Calculated properties

crystal; space group; method; bulk modulus [GPa]
CoIn2; Fm-3m; GGA-PBEsol; 100